Calculated properties

Mn5Si3B [P-62m] by DFT-r2SCAN => cell volume 205.4 Å³, number of formula units Z 2
GeSi5 [C222] by DFT-HSE06 => cell volume 490.7 Å³, number of atoms in the cell 24
B2 CeMg [Pm-3m] by SCAN (remark: doubtful) => cell volume (2 atoms) 57.42 Å³
LaTiSi [P4/nmm] by mBEEF => cell volume (Z = 2) 134.5 Å³, volume per atom 22.41 Å³
VO(AsO4) [P21/c] by DFT-r2SCAN => cell volume (Z = 4) 340.5 Å³
BaCoTe2O8 [C2/m] by r²SCAN+rVV10 => cell volume (Z = 2) 375.6 Å³, volume per atom 15.65 Å³
Fe2CoSn [Cmcm] by DFT-r2SCAN => cell volume (Z = 4) 225.4 Å³
Sn2Pb2SeS3 [I4/mmm] by DFT-PBEsol => cell volume 407.1 Å³, number of formula units Z 2, volume per atom 25.44 Å³